First-principles data

Formula; Space group; System; Theory; Remark; Result
CrMn2AuN; #123; -; r²SCAN; doubtful; bulk modulus 144 GPa
Nb2WAl12; #8; -; r²SCAN; -; mean distance from the W site to its 10 nearest neighbours 2.703 Å
IrBi3; #204; -; r2SCAN+rVV10; -; "reflectance (450 nm) 59 %; reflectance (550 nm) 60 %; reflectance (633 nm) 60 %; reflectance (650 nm) 61 %"
C18H13N3O; #2; -; r2SCAN+rVV10; -; "electrons per atom (filled shells, N 2p) 3.4; band centre from the valence band top (filled shells, N 2p) -4.37 eV"
Ba3Zn2As4; #12; -; r2SCAN + spin-orbit coupling; The undoped crystal's own electrons and holes change the coefficient by 10 μV/K or more up to 10²⁰ per cm³ at 300 K, up to 10²⁰ at 600 K and up to 10²⁰ at 900 K, and the second set's often at heavier doping and lower temperature too. Those values, of which some even have their sign reversed, hang on the overlap, and on giving electrons and holes the same relaxation time. r2SCAN can close a real gap. HSE06 gives these bands no gap; "undoped Seebeck coefficient (300 K) -9 μV/K; undoped Seebeck coefficient (600 K) -11 μV/K; undoped Seebeck coefficient (900 K) -16 μV/K"
Y2Al; Pnma; -; r²SCAN; -; "interband ε2 (3 eV) 12; interband ε2 (5 eV) 5.8"
BaPt2P3; #14; evaluated at temperature T = 600 K; r²SCAN; -; "cubic forces at classical thermal displacements percent of harmonic 22; four phonon percent of heat carrying phonons scattering 13; tunnelling percent of conductivity 16"
cobalt orthotellurate; #146; -; r2SCAN+U and HSE06; signs depend on the cell's orientation; "piezoelectric stress coefficient (e11) -0.21 C/m²; piezoelectric stress coefficient (e14) 0.03 C/m²; piezoelectric stress coefficient (e15) 0.12 C/m²; piezoelectric stress coefficient (e22) 0.01 C/m²; piezoelectric stress coefficient (e31) 0.11 C/m²; piezoelectric stress coefficient (e33) 0.45 C/m²"
NaPdIO6; #163; -; r²SCAN; -; distance to the next valence band 0.00 eV
Ga3Al3P4As2; #156; -; r²SCAN; -; "lattice constant a 3.913 Å; lattice constant c 19.17 Å; density 3.684 g/cm³; mean distance to the nearest neighbour 2.380 Å"
CaIr(BO3)2; #148; -; r²SCAN; -; isochoric specific heat at 298 K 0.447 J/(g K)
CrFeRh2; Pmmm; -; r²SCAN; -; "interband ε2 (3 eV) 25; interband ε2 (5 eV) 6.2"